formula & symmetry & functional & electrons per atom (filled shells, Dy 5d) & electrons per atom (filled shells, Sb 5s) & band centre from the valence band top (filled shells, Sb 5s) [eV] & electrons per atom (filled shells, Sb 5p) & band centre from the valence band top (filled shells, Sb 5p) [eV] \\
\hline
Ca₃DySb₃ & Cc & r2SCAN+rVV10 & 2.0 & 1.7 & -8.93 & 4.6 & -2.05 \\